Crystal	Symmetry	System	Method	Film's refractive index n at 365 nm	Film's extinction coefficient k at 365 nm
CdInSbTe	R3m	gap: G0W0, wavelength: 365, period: 100, width: 30, height: 150	r2SCAN+rVV10 with the gap of G0W0 from r2SCAN, with independent particles	3.27	1.46